DFT results

Formula, Space group, Theory, Result
Ga4Rh2NiY, R-3m, DFT (r2SCAN), bare Drude plasma energy 4.57 eV; lowest unscreened intraband plasma energy over electric-field directions 2.75 eV; first (lowest) plasmon energy 17.07 eV; plasmonic FOM (−Re ε/Im ε) at 633 nm 0.26; solar absorptance α_s (opaque) 40 %; T_lum (film thickness 10 nm) 33 %
Co3VTi2, P4/mmm, DFT (r2SCAN), bare Drude plasma energy 3.66 eV; lowest unscreened intraband plasma energy over electric-field directions 3.42 eV; first (lowest) plasmon energy 15.99 eV; solar absorptance α_s (opaque) 47 %; T_lum (film thickness 10 nm) 18 %; spectral extent of optical hyperbolicity 0.00 eV
Ir4ScSr, F-43m, DFT (r2SCAN), bare Drude plasma energy 3.43 eV; first (lowest) plasmon energy 19.62 eV; plasmonic FOM (−Re ε/Im ε) at 633 nm 0.28; solar absorptance α_s (opaque) 31 %; T_lum (film thickness 10 nm) 11 %; mean imaginary part of the interband dielectric function from 800 to 2500 nm 59
ordered Ba0.5Ca0.5PdP, P-3m1, DFT (r2SCAN), bare Drude plasma energy 4.76 eV; lowest unscreened intraband plasma energy over electric-field directions 1.30 eV; first (lowest) plasmon energy 3.34 eV; photon-energy span of the clear window above the plasmon 0.00 eV; plasmonic FOM (−Re ε/Im ε) at 633 nm 0.04; solar absorptance α_s (opaque) 48 %
Ta3B2, P4/mbm, DFT (r2SCAN), bare Drude plasma energy 4.76 eV; lowest unscreened intraband plasma energy over electric-field directions 4.32 eV; first (lowest) plasmon energy 23.20 eV; solar absorptance α_s (opaque) 44 %; T_lum (film thickness 10 nm) 21 %; spectral extent of optical hyperbolicity 0.00 eV
Ti3MoZn2, P4/mmm, DFT (r2SCAN), bare Drude plasma energy 3.48 eV; lowest unscreened intraband plasma energy over electric-field directions 2.48 eV; first (lowest) plasmon energy 15.24 eV; solar absorptance α_s (opaque) 44 %; T_lum (film thickness 10 nm) 18 %; spectral extent of optical hyperbolicity 0.00 eV
Ba2PdCu, P21/m, DFT (r2SCAN), bare Drude plasma energy 3.45 eV; lowest unscreened intraband plasma energy over electric-field directions 2.86 eV; first (lowest) plasmon energy 6.02 eV; plasmonic FOM (−Re ε/Im ε) at 633 nm 0.09; solar absorptance α_s (opaque) 52 %; T_lum (film thickness 10 nm) 42 %
AlZnZrSc, P4mm, DFT (r2SCAN), bare Drude plasma energy 2.25 eV; lowest unscreened intraband plasma energy over electric-field directions 1.83 eV; first (lowest) plasmon energy 14.92 eV; solar absorptance α_s (opaque) 44 %; T_lum (film thickness 10 nm) 18 %; spectral extent of optical hyperbolicity 0.00 eV
Au2PtRhLa4, P2/m, DFT (r2SCAN), bare Drude plasma energy 3.79 eV; lowest unscreened intraband plasma energy over electric-field directions 3.54 eV; first (lowest) plasmon energy 11.11 eV; plasmonic FOM (−Re ε/Im ε) at 633 nm 1.2; solar absorptance α_s (opaque) 40 %; T_lum (film thickness 10 nm) 43 %
InPtPdLa, P-6m2, DFT (r2SCAN), bare Drude plasma energy 4.48 eV; lowest unscreened intraband plasma energy over electric-field directions 3.05 eV; first (lowest) plasmon energy 11.58 eV; plasmonic FOM (−Re ε/Im ε) at 633 nm 0.45; solar absorptance α_s (opaque) 40 %; T_lum (film thickness 10 nm) 45 %
Ga3Ti7Hf3Sb3, P-62m, DFT (r2SCAN), bare Drude plasma energy 2.15 eV; lowest unscreened intraband plasma energy over electric-field directions 1.86 eV; first (lowest) plasmon energy 17.64 eV; solar absorptance α_s (opaque) 46 %; T_lum (film thickness 10 nm) 25 %; spectral extent of optical hyperbolicity 0.00 eV
Zn2Ag3La2, Cmcm, DFT (r2SCAN), bare Drude plasma energy 3.00 eV; lowest unscreened intraband plasma energy over electric-field directions 2.37 eV; first (lowest) plasmon energy 11.05 eV; plasmonic FOM (−Re ε/Im ε) at 633 nm 0.55; solar absorptance α_s (opaque) 33 %; T_lum (film thickness 10 nm) 32 %
InZnAu5, Cmcm, DFT (r2SCAN), bare Drude plasma energy 7.00 eV; lowest unscreened intraband plasma energy over electric-field directions 6.72 eV; plasmonic FOM (−Re ε/Im ε) at 633 nm 0.96; solar absorptance α_s (opaque) 25 %; T_lum (film thickness 10 nm) 25 %; spectral extent of optical hyperbolicity 0.00 eV
InHg2Cl, Cmcm, r2SCAN+rVV10, bare Drude plasma energy 3.15 eV; lowest unscreened intraband plasma energy over electric-field directions 0.99 eV; first (lowest) plasmon energy 1.10 eV; photon-energy span of the clear window above the plasmon 0.41 eV; solar absorptance α_s (opaque) 53 %; T_lum (film thickness 10 nm) 16 %
CuPtScY, Amm2, DFT (r2SCAN), bare Drude plasma energy 3.84 eV; lowest unscreened intraband plasma energy over electric-field directions 3.13 eV; first (lowest) plasmon energy 12.06 eV; plasmonic FOM (−Re ε/Im ε) at 633 nm 0.40; solar absorptance α_s (opaque) 39 %; T_lum (film thickness 10 nm) 36 %
TiYGe4, Amm2, DFT (r2SCAN), bare Drude plasma energy 3.70 eV; lowest unscreened intraband plasma energy over electric-field directions 1.92 eV; first (lowest) plasmon energy 16.95 eV; solar absorptance α_s (opaque) 43 %; T_lum (film thickness 10 nm) 20 %; spectral extent of optical hyperbolicity 0.00 eV
NiSnTe, Pmn21, DFT (r2SCAN), bare Drude plasma energy 3.20 eV; lowest unscreened intraband plasma energy over electric-field directions 2.84 eV; first (lowest) plasmon energy 16.81 eV; solar absorptance α_s (opaque) 43 %; T_lum (film thickness 10 nm) 16 %; spectral extent of optical hyperbolicity 0.00 eV
Lu8Te, P-62m, DFT (r2SCAN), bare Drude plasma energy 2.71 eV; lowest unscreened intraband plasma energy over electric-field directions 1.72 eV; first (lowest) plasmon energy 14.11 eV; solar absorptance α_s (opaque) 49 %; T_lum (film thickness 10 nm) 24 %; spectral extent of optical hyperbolicity 0.00 eV
Al11Re4, P-1, DFT (r2SCAN), bare Drude plasma energy 1.67 eV; lowest unscreened intraband plasma energy over electric-field directions 1.20 eV; first (lowest) plasmon energy 20.14 eV; solar absorptance α_s (opaque) 57 %; T_lum (film thickness 10 nm) 23 %; spectral extent of optical hyperbolicity 0.00 eV
CuNiMn2N, P4/mmm, DFT (r2SCAN), bare Drude plasma energy 3.32 eV; lowest unscreened intraband plasma energy over electric-field directions 1.41 eV; first (lowest) plasmon energy 12.01 eV; solar absorptance α_s (opaque) 50 %; T_lum (film thickness 10 nm) 25 %; spectral extent of optical hyperbolicity 0.18 eV
Au2Mg10Ba, Fmmm, DFT (r2SCAN), bare Drude plasma energy 4.46 eV; lowest unscreened intraband plasma energy over electric-field directions 3.69 eV; first (lowest) plasmon energy 9.81 eV; plasmonic FOM (−Re ε/Im ε) at 633 nm 1.3; solar absorptance α_s (opaque) 22 %; T_lum (film thickness 10 nm) 27 %
perovskite-type Rh3PrB, -, DFT (r2SCAN), bare Drude plasma energy 3.75 eV; first (lowest) plasmon energy 7.49 eV; solar absorptance α_s (opaque) 49 %; T_lum (film thickness 10 nm) 17 %; mean imaginary part of the interband dielectric function from 800 to 2500 nm 14
LaCaN, P3m1, r2SCAN+rVV10, bare Drude plasma energy 1.76 eV; first (lowest) plasmon energy 6.24 eV; plasmonic FOM (−Re ε/Im ε) at 633 nm 0.01; solar absorptance α_s (opaque) 58 %; T_lum (film thickness 10 nm) 65 %; spectral extent of optical hyperbolicity 0.00 eV
Al3Ga2PtSc3, P-62m, DFT (r2SCAN), bare Drude plasma energy 2.42 eV; lowest unscreened intraband plasma energy over electric-field directions 2.14 eV; first (lowest) plasmon energy 15.51 eV; solar absorptance α_s (opaque) 47 %; T_lum (film thickness 10 nm) 20 %; spectral extent of optical hyperbolicity 0.00 eV